First-principles data

r2SCAN gives SrNi5As3 in No. 63 a unit cell volume (36 atoms) of 536.8 Å³.
PBE+D3(BJ) predicts that WMoS4 in No. 6 has a cell volume of 211.4 Å³ and a number of atoms in the cell of 12.
PBE+D3 gives α-elemental gallium a volume of the unit cell (8 atoms) of 159.6 Å³.
vdW-DF-cx predicts that AuCaSb in No. 216 has a cell volume V (Z = 4) of 310.5 Å³ and a volume per atom of 25.87 Å³.
r2SCAN gives SrZn2GaSi in No. 107 a cell volume of 194.4 Å³ and a number of formula units Z of 2.
LDA predicts that HfZrMoN3 in No. 186 has a unit cell volume of 128.8 Å³ and a number of formula units Z of 2.
revTPSS predicts that magnesium monoxide in No. 160 has a cell volume (hexagonal axes, 18 atoms) of 216.8 Å³ and a volume per atom of 12.04 Å³.
r2SCAN gives Cs2TlInO4 in No. 82 a cell volume V (Z = 2) of 343.4 Å³.
r2SCAN gives SrMg2Te3 in No. 164 a unit-cell volume of 179.0 Å³ and a number of formula units Z of 1.
rev-vdW-DF2 gives Si2O3Br2 in No. 150 a cell volume of 174.9 Å³ and a number of atoms in the cell of 7.
PET-OMATPES (a learned potential that was trained on r2SCAN), at its own relaxed structure and not DFT's predicts that C14 ScMn2 in P63/mmc has a unit cell volume of 201.2 Å³ and a number of formula units Z of 4.
PBEsol gives Ca6SeSTe4 in No. 12 a conventional cell volume of 685.0 Å³ and a number of atoms in the cell of 24.